Simulation summary

Formula & Symmetry & Functional & Result \\
\hline
CaNi3B2 & P6/mmm, hexagonal & r2SCAN meta-GGA & average Bader charge of Ca 1.33 e; average Bader charge of Ni -0.18 e; average Bader charge of B -0.40 e \\
Pb2CuBr5 & C2/c, monoclinic & r²SCAN+rVV10 & average Bader charge of Pb 1.18 e; average Bader charge of Cu 0.59 e; average Bader charge of Br -0.59 e \\
MoCoP2 & Pnma, orthorhombic & r2SCAN meta-GGA & average Bader charge of Mo 0.92 e; average Bader charge of Co 0.12 e; average Bader charge of P -0.52 e \\
Ti2Pd5Pt5 & C2/m & r2SCAN meta-GGA & average Bader charge of Ti 1.67 e; average Bader charge of Pd -0.14 e; average Bader charge of Pt -0.53 e \\
Nb15MoO40F & C2, monoclinic & r2SCAN meta-GGA & average Bader charge of Nb 2.91 e; average Bader charge of Mo 2.77 e; average Bader charge of O -1.14 e; average Bader charge of F -0.71 e \\
RbBa2OsO6 & P2_1/c, monoclinic & r2SCAN meta-GGA & average Bader charge of Rb 0.84 e; average Bader charge of Ba 1.62 e; average Bader charge of Os 2.77 e; average Bader charge of O -1.14 e \\
La5Pb3Se & P6_3/mcm, hexagonal & r2SCAN meta-GGA & average Bader charge of La 1.37 e; average Bader charge of Pb -1.83 e; average Bader charge of Se -1.36 e \\
FePtAl2 & Fm-3m, cubic & r2SCAN meta-GGA & average Bader charge of Fe -0.78 e; average Bader charge of Pt -3.29 e; average Bader charge of Al 2.04 e \\
KNaSe3 & Cmc2_1, orthorhombic & r²SCAN+rVV10 & average Bader charge of K 0.79 e; average Bader charge of Na 0.87 e; average Bader charge of Se -0.55 e \\
anhydrous carnotite (KUVO6) & - & r2SCAN meta-GGA & average Bader charge of K 0.91 e; average Bader charge of U 3.05 e; average Bader charge of V 2.28 e; average Bader charge of O -1.04 e \\
Y3Ti3O8Se2 & P2_1/m, monoclinic & r²SCAN+U & average Bader charge of Y 2.17 e; average Bader charge of Ti 2.23 e; average Bader charge of O -1.32 e; average Bader charge of Se -1.34 e \\
Mg3Ag4 & I4/mmm, tetragonal & r2SCAN meta-GGA & average Bader charge of Mg 1.56 e; average Bader charge of Ag -1.17 e \\